CoO (R3m) by TM → magnetization M 0.00 μB per atom
chalcopyrite ZnGeP<sub>2</sub> (I-42d) by HSEsol → magnetization M 0.00 μB per atom
WHg<sub>2</sub>O<sub>4</sub> (C2/c) by r2SCANh → magnetization M 0.00 μB per atom
NpBi<sub>2</sub>Cs<sub>3</sub>Se<sub>6</sub> (C2/m) by r2SCAN+rVV10 → magnetization M 0.00 μB per atom
Co<sub>4</sub>K<sub>3</sub>As<sub>4</sub> (I-43m) by DFT (r2SCAN) → magnetization M 0.00 μB per atom
HgOS (R3) by r2SCAN+rVV10 → magnetization M 0.00 μB per atom
CuGa3P2S2 (P-4m2) by r2SCAN+rVV10 → magnetization M 0.00 μB per atom
PtV<sub>2</sub>S<sub>4</sub>Se<sub>2</sub> (P3m1), using the Sn<sub>2</sub>PtS<sub>4</sub>Se<sub>2</sub> cell parameters by DFT (LDA) → magnetization M 0.25 μB per atom